Simulation summary

Sr$_2$YGeS$_5$ (Cmc2$_1$)
functional: HSE
calculated band gap: 0.00 eV

Tl3AgZr2Se6 (C2/m)
functional: r2SCAN+rVV10
calculated band gap: 0.80 eV